Simulation summary

* Al1 Ga1 N2 (Pmn2₁, no. 31): PBE+D3(BJ) unit cell volume 87.91 Å³, number of formula units Z 2, volume per atom 10.99 Å³